DFT results

formula	space group	theory	remark	result
Pb₃Se₄	No. 12	r²SCAN+rVV10	-	conventional cell volume (Z = 2) 410.5 Å³; volume per atom 29.32 Å³
U2Cu4Bi5	I4/mmm	DFT-r2SCAN	not the ground state	unit-cell volume 517.3 Å³; number of formula units Z 2
Ru₂W₃C₂N₃	No. 187	DFT-PBEsol	-	volume of the unit cell (Z = 1) 100.0 Å³; volume per atom 10.00 Å³
CaMg₂Cu₃	No. 123	DFT-r2SCAN	-	unit cell volume 104.7 Å³; number of formula units Z 1; volume per atom 17.44 Å³
rhombohedral FeF₃	-	r²SCAN+rVV10	-	conventional cell volume (hexagonal axes) 289.2 Å³; number of formula units Z 6
NbNCl	No. 31	r²SCAN+D3(BJ)	-	unit cell volume 111.3 Å³; number of atoms in the cell 6
Ta2PtAl3	P63/mmc	DFT-PBEsol	-	volume of the unit cell (12 atoms) 183.1 Å³
Cu6SnTeSe4S4	Imm2	PET-MAD-S 1.6 (machine-learned potential)	-	volume of the unit cell (Z = 2) 672.2 Å³
TlIn₃Sc₄O₈	No. 6	DFT-PBEsol	-	cell volume 268.3 Å³; number of atoms in the cell 16; volume per atom 16.77 Å³
Zr2Cr3Si4	P21/c	DFT-r2SCAN	-	unit cell volume 260.6 Å³; number of formula units Z 2; volume per atom 14.48 Å³
W₁₅Co	No. 221	EAM (force field)	-	unit cell volume 251.2 Å³; number of formula units Z 1
ordered SnSe₀.₅Te₀.₅	No. 8	r²SCAN+rVV10	-	cell volume V (8 atoms) 240.0 Å³
Ba₇Bi₃N₂	No. 139	DFT-r2SCAN	-	volume of the unit cell (24 atoms) 871.3 Å³
V₃CrW₂	No. 38	SevenNet-0 (machine-learned potential)	-	conventional cell volume 167.5 Å³; number of formula units Z 2
K2WO4	C2/m	DFT-r2SCAN	-	volume of the unit cell (28 atoms) 511.0 Å³
Na₉Ir₈O₂₄	No. 2	DFT-r2SCAN	-	unit cell volume (41 atoms) 502.7 Å³; volume per atom 12.26 Å³
cubic Sc2O3	Ia-3	DFT-HSE06	-	cell volume V (Z = 16) 948.0 Å³
Cr2MnGe	Pmmn	DFT-r2SCAN	-	cell volume 229.8 Å³; number of formula units Z 4; volume per atom 14.36 Å³
ordered Mg₀.₅Cd₀.₅O	No. 115	SevenNet-l3i5+D3(BJ) (machine-learned potential)	-	volume of the conventional unit cell 56.68 Å³; number of atoms in the cell 4; volume per atom 14.17 Å³
ordered Al₁.₅In₀.₅O₃	No. 7	SevenNet-0 (machine-learned potential)	-	cell volume 188.6 Å³; number of atoms in the cell 20
KBiSTe	No. 8	DFT (LDA)	-	cell volume V 980.3 Å³; number of formula units Z 8
Li₅Hg₄PbSb₃	No. 215	r²SCAN+rVV10	-	unit-cell volume 306.0 Å³; number of formula units Z 1; volume per atom 23.54 Å³
Ba₄SbSe₂Br	No. 139	r²SCAN+rVV10	-	unit-cell volume 616.8 Å³; number of formula units Z 2
Ba₂SbTaO₆	No. 123	MACE-MPA-0 (machine-learned potential)	-	unit cell volume 156.3 Å³; number of atoms in the cell 10